Simulation summary

Ti2NbBi (space group P4/mmm) / r²SCAN / unscreened intraband plasma energy 3.71 eV / minimum unscreened plasma energy over polarizations 3.63 eV / lowest plasmon frequency 18.39 eV / plasmonic FOM (−Re ε/Im ε) at 633 nm 0.07 / solar absorptivity of the opaque material 41 % / fraction of daylight transmitted by a 10-nm-thick film 19 %